When the (001) surface of InAsO3 (Pnma) is calculated with DFT (r2SCAN), the E_surf is 0.3 J/m^2.